With HSE06, we obtain for In3Ga2P2As3 (space group R3m, no. 160) a calculated band-gap energy of 0.7 eV.

With HSE06, we obtain for AgCuHgSiSe4 (space group I-4, no. 82) a calculated band-gap energy of 0.9 eV.

With HSE06, we obtain for K3ScIn2O6 (space group C2/m, no. 12) a calculated band-gap energy of 4.2 eV.

With r2SCAN, we obtain for Sc3Hf2Ga3 (space group P63/mcm, no. 193) (spin-unpolarized) a calculated band-gap energy of 0.0 eV.

With HSE06, we obtain for LaYO3 (space group P-3m1, no. 164) (uniaxially strained by +1% along [0001]) a calculated band-gap energy of 5.5 eV.

Calculations on Ru7In3 (space group C2/m, no. 12) with HSE06 yield a calculated band-gap energy of 0.0 eV.

With TM, we obtain for NaLiV2S4 (space group P-3m1, no. 164) (using the NaLiTa2S4 cell parameters) a calculated band-gap energy of 0.3 eV.

With HSE06, we obtain for ScRhF6 (space group R-3) a calculated band-gap energy of 4.3 eV.

Calculations on AgSH (space group Aem2) with r2SCAN+rVV10 yield a calculated band-gap energy of 1.8 eV.

Calculations on NaLiPd3O4 (space group Imm2, no. 44) with r2SCAN yield a calculated band-gap energy of 0.6 eV.

With HSE06, we obtain for Na2TlFeF6 (space group R3) a calculated band-gap energy of 4.2 eV.

With BEEF-vdW, we obtain for a (010) slab of Sc3As2S (approximately 8 Å thick, with La on the outermost Sc sites) a calculated band-gap energy of 0.0 eV.